Simulation summary

## AgBI4 (P-42c)
r2SCAN meta-GGA results
energy of formation: -0.16 eV/atom

## LiLaTl2 (Fm-3m)
r2SCAN meta-GGA results
energy of formation: -0.44 eV/atom

## Na4Mn3NbS8 (R-3m)
r2SCAN meta-GGA results
energy of formation: -1.20 eV/atom

## HgCd3GeTe6 (P-421m)
HSE06 hybrid DFT results
energy of formation: -0.38 eV/atom

## Mg2Mn3ScS8 (C2/m)
r2SCAN meta-GGA results
energy of formation: -1.30 eV/atom

## KCu6Cl12 (R-3)
r²SCAN+U+rVV10 results
energy of formation: -0.89 eV/atom

## Cs2Pu2O7 (C2/m)
r2SCAN meta-GGA results
energy of formation: -2.60 eV/atom

## Mo4Cr3WMn4Si4 (P-43m)
r2SCAN meta-GGA results
energy of formation: 0.03 eV/atom

## Ba2LaRu0.25Bi0.75O6 (P-1), random solid solution
r2SCAN meta-GGA results
energy of formation: -2.61 eV/atom

## antiperovskite La3AlC
HSE06 hybrid DFT results
energy of formation: -0.27 eV/atom

## A15 Nb3Pt (Pm-3n)
DFT-LDA results
remark: doubtful: it includes the strain energy of another functional's geometry
energy of formation: -0.40 eV/atom

## K2TlTaO4 (Fmm2)
r2SCAN meta-GGA results
energy of formation: -2.18 eV/atom

## Mg2Ge0.943C0.057 (Fm-3m), random solid solution
r2SCAN meta-GGA results
energy of formation: -0.30 eV/atom

## BaHf(BO3)2 (R-3c)
r2SCAN meta-GGA results
energy of formation: -3.21 eV/atom

## La4ON3 (Cmmm)
r2SCAN meta-GGA results
energy of formation: -1.97 eV/atom

## cubic holmia
r2SCAN meta-GGA results
energy of formation: -3.94 eV/atom
experiment: formation enthalpy -449.5 kcal/mol, or -3.898 eV/atom (body-centred cubic, 298.15 K)

## TiMoSi2 (Pmn2_1)
rSCAN results
energy of formation: -0.53 eV/atom

## Sr2AuSn (Amm2)
mBEEF results
energy of formation: -0.74 eV/atom

## Ca2InBiN (P4/mmm)
r2SCAN meta-GGA results
energy of formation: -0.77 eV/atom

## NiVBr6 (P-31m)
r²SCAN+U+rVV10 results
energy of formation: -0.70 eV/atom

## TeS2 (tellurium disulfide) (P2/c)
r²SCAN+D4 results
energy of formation: 0.07 eV/atom

## ordered In0.5Al0.5P0.125As0.875 (R3m)
GGA-PBEsol results
energy of formation: -0.30 eV/atom

## LaNbSn3 (P63/mmc)
r2SCAN meta-GGA results
energy of formation: -0.46 eV/atom

## RbAgPdF5 (Imma)
r2SCAN meta-GGA results
energy of formation: -1.82 eV/atom